Simulation summary

Task: estimate the r2SCAN result for AgCu7 in Fm-3m.
Answer: pressure coefficient dω/dp of the highest optical phonon 3.9 cm-1/GPa, γi of the highest-frequency mode 2.24, min. Grüneisen γ (modes ≥ 50 cm-1) 1.7 and bulk modulus (K) 151 GPa

Task: estimate the HSE06 result for rocksalt terbium phosphide.
Answer: intrinsic thermopower at 300 K -5 μV/K, intrinsic thermopower at 600 K -10 μV/K and intrinsic thermopower at 900 K -12 μV/K

Task: estimate the r2SCAN result for BiC2O6Tl in C2/c.
Answer: electron band mass 0.92 m0

Q: What does r2SCAN give for Ca2CuIr2 in Immm?
A: The maximum phonon energy is 30 meV.

Task: estimate the r2SCAN result for Al5InSc6 in Immm.
Answer: interband ε2 at 3 eV 13 and interband ε2 at 5 eV 5.9

Task: estimate the r2SCAN+rVV10 with HSE06 band edges result for Al on Zn's site in AgZnInSe3 in Cm (in the growth that favours it most).
Answer: formation energy with the Fermi level at midgap 0.21 eV

Q: What does Boltzmann equation in r2SCAN+rVV10 give for Cu2S2SiTe2Zn in C2?
A: The coherence fraction κC/(κP + κC) at 300 K from r2SCAN BTE calculations is 1.21 %, the lattice thermal conductivity anisotropy ratio κ_max/κ_min at 300 K (BTE, r2SCAN) is 1.08, the κ_lat along the lowest-conductivity axis (T = 300 K, BTE, r²SCAN) is 5.88 W/m-K, the mean phonon Γ/ω at 300 K (r2SCAN BTE) is 2.10 % and the average lattice thermal conductivity at 300 K (r2SCAN+rVV10) is 6.1 W/m-K.

Task: estimate the r2SCAN result for ZrNbRh6 in P63/mmc.
Answer: interband ε2 at 3 eV 30 and interband ε2 at 5 eV 11

Q: What does r2SCAN give for CNTi3Zn in P-3m1?
A: The reflection dip wavelength λ_dip is 520 nm and the reflectance at the dip is 48 %.

Task: estimate the r2SCAN+rVV10 result for CH6CaN2O10Re2 in P-1.
Answer: per-atom electron population of the occupied N(2p) states 4.2, N 2p-band center vs. VBM (occupied states) -4.59 eV, per-atom electron population of the occupied H(1s) states 0.4 and H 1s-band center vs. VBM (occupied states) -6.94 eV

Task: estimate the PBEsol result for AuIn3Pd2 in P4/mmm.
Answer: lowest zone-centre optic mode frequency (negative when imaginary) 45.90 cm^-1, phonon-limited in-plane resistivity ρab at 300 K 13.90 μΩ-cm, phonon-induced electrical resistivity in the c direction at 300 K 18.00 μΩ-cm, λep 0.526 and mean free path of electrons at 300 K 8.224 nm

Task: estimate the r2SCAN+rVV10 result for BiCLa3 in Pm-3m.
Answer: mean Bader basin volume V_Bader of La 25.1 Å3, mean Bader basin volume V_Bader of C 17.6 Å3 and mean Bader basin volume V_Bader of Bi 47.8 Å3

Task: estimate the HSE06 result for Ta2AlC MAX phase in P63/mmc (-2% biaxial strain in the (11-20) plane).
Answer: mean density of states in a window of roughly ±0.2 eV centred on EF 0.263 states/eV per atom, energy relative to the unstrained structure 14.55 meV/atom and average in-plane stress (tensile positive) -8.184 GPa

Task: estimate the r2SCAN+SOC result for a (100)-oriented Ag2AsSbSr surface in P4/nmm (d_slab = 6.9 Å).
Answer: work function 4.3 eV

Task: estimate the r2SCAN result for zinc pyrovanadate in P-1.
Answer: elastic tensor component C11 172 GPa, elastic tensor component C12 95.4 GPa, elastic tensor component C13 84.1 GPa, elastic tensor component C22 169 GPa, elastic tensor component C23 90.2 GPa and elastic tensor component C33 154 GPa

Task: estimate the PBE0 result for a complex of Ga on the Al site and Cu in an interstitial position (Ga_Al–Cu_i) in corundum (alumina) (remark: the host may rearrange around Ga_Al–Cu_i(-1); the host may rearrange around Cu_i(-1)).
Answer: pairing energy ((Ga_Al-Cu_i)′ from Ga_Al× + Cu_i′, positive if bound) 1.70 eV

Q: What does r2SCAN give for AgGdS2 in R-3m?
A: The shear modulus (VRH average) is 15.62 GPa, the VRH Young's modulus is 43.61 GPa, the c11 is 131.7 GPa, the c12 is 59.45 GPa, the c13 is 49.29 GPa and the c33 is 77.29 GPa.

Q: What does HSE06 with spin–orbit coupling give for conduction-band electrons in digallium pentatelluride in I4/m?
A: The maximum power factor divided by relaxation time at 300 K with a Seebeck coefficient magnitude of at least 100 μV/K is 13 ×10¹⁰ W/(m K² s).

Task: estimate the r2SCAN result for a complex of Si on the Ga site and a N-site vacancy (Si_Ga–V_N) in wurtzite gallium nitride in P63mc (remark: Si_Ga–v_N(+4) may not be converged).
Answer: ε(+4/+2) − Ev -0.25 eV

Task: estimate the r2SCAN+rVV10 result for GeI6ScTl in P312.
Answer: conduction-band density-of-states effective mass 9.7 m0, CB effective density of states at 300 K 7.6e+20 cm⁻³, energy difference between the first and second conduction bands 0.00 eV, hole effective mass 2.1 m0, mdh* 2.3 m0 and VB effective density of states at 300 K 9e+19 cm⁻³

Q: What does r2SCAN give for TiTa2C2 in C2/c?
A: The net magnetization is 0.0 μ_B/atom.

Task: estimate the r2SCAN result for CaNi5Sn in Pnma.
Answer: calculated band gap with SOC 0.00 eV

Q: What does r2SCAN+rVV10 give for CrInS3 in P21/m?
A: The formation energy per atom is -0.8 eV/atom.

In experiments on SiC (6H, P63mc), the refractive index is 2.65 (at 620 nm, in the basal plane, 293 K) and the refractive index is 2.59 (along c, 300 K, infrared).
Q: What does r2SCAN give for 57R-silicon carbide in R3m?
A: The ordinary index of refraction no (E ⊥ c) is 2.558 and the nc is 2.595.

Q: What does the study of a defect (r2SCAN+rVV10, against HSE06's band edges) give for S on the Cl site (S_Cl) in AgCl4NaPd in Pcca?
A: The defect formation energy for a midgap Fermi level, minimized over the allowed atomic chemical potentials is 1.43 eV.

Q: What does HSE06+BSE give for GaNbO6Sr2 in Fm-3m?
A: The exciton binding energy (lowest direct state) is 0.824 eV and the index of refraction at 589 nm (excitons included) is 2.218.

Task: estimate the PET-OMAD-S (machine-learned potential) result for potassium tantalate in Pm-3m ([111] axis strained uniaxially by +1%).
Answer: lowest zone-centre optic mode frequency (negative when imaginary) 96.75 cm^-1

Task: estimate the r2SCAN result for HSSm in P-6m2.
Answer: volume per atom 16 Å³/atom

Task: estimate the r2SCAN result for Ga5Nb2 in P4/mbm.
Answer: interband ε2 at 0.5 eV 38, interband ε2 at 0.75 eV 44, interband ε2 at 1 eV 41, interband ε2 at 1.25 eV 37, interband ε2 at 1.5 eV 29 and interband ε2 at 2 eV 24

Task: estimate the r2SCAN result for O-terminated diamond(100) covered by Ti5Si3.
Answer: interfacial energy -4.75 J m⁻²

Q: What does r2SCAN+rVV10 with HSE06 band edges give for Sb on the Se site (Sb_Se) in Bi4P6Se18 in P-1 (most favourable growth environment for this defect, position 2i, (x, y, z) = (0.39, 0.83, 0.93)) (remark: further charges may be stable)?
A: The E_f(q = +3, EF = E_VBM) is -0.61 eV, the E_f(q = +1, EF = E_VBM) is 0.48 eV, the E_f(q = 0, EF = E_VBM) is 1.72 eV and the E_f(q = -1, EF = E_VBM) is 2.46 eV.

Q: What does r2SCAN give for Ge2Y in I41/amd?
A: The formation energy per atom is -0.6 eV/atom.